Calculated properties

Q: What does Meep, on r²SCAN+rVV10 give for Ag7Te3S (R3m)?
A: The polarization contrast ratio of the wire grid at a wavelength of 365 nm is 23.0 dB and the wire grid polariser transmission at 365 nm is 68 %.